## Np(BH$_{4}$)$_{4}$ (P4$_{2}$/nmc)
r²SCAN+rVV10 results
sizes of spin moments (with spin-orbit coupling, Np): 2.46 μB
net spin moment (with spin-orbit coupling): 2.89 μB per formula unit

## Zr4Fe3Rh (Pmmm)
r2SCAN results
volume: 16.8 Å³/atom